| Formula | Space group | Method | Remark | Net magnetic moment [μB/formula unit] |
|---|---|---|---|---|
| Cs2KMoBrF5 | I4mm | DFT-LDA | another spin order may be lower | 3.0 |
| CdBaSiSe4 | Ama2, orthorhombic | r2SCAN+rVV10 | - | 0.00 |
| Nd3Bi2O2 (neodymium bismuth oxide) | I4/mmm, tetragonal | r2SCAN+rVV10 | 4f moments left out | 0.00 |
| Na4BiInO6 (sodium bismuth indium oxide) | C2, monoclinic | HSE06 hybrid DFT | - | 0.00 |
| perovskite VSrO3 | - | GGA-PBEsol | - | 0.00 |
| intermetallic HfRe2 | P63/mmc, hexagonal | GGA-PBE | - | 0.00 |
| Heusler AlZrPd2 | - | r2SCAN meta-GGA | - | 0.00 |
| rock-salt PbTe | Fm-3m | r2SCAN+rVV10 | - | 0.00 |
| NbBaCN | P4/nmm, tetragonal | r2SCAN meta-GGA | - | 0.00 |
| RbNp2Cl11 | Ibam | r2SCAN+U | - | 0.00 |
| Lu6MnAs2 | P-62m | GGA-PBEsol | - | 0.01 |
| LiAlTe2 (lithium aluminum telluride) | I-42d, tetragonal | HSEsol | - | 0.00 |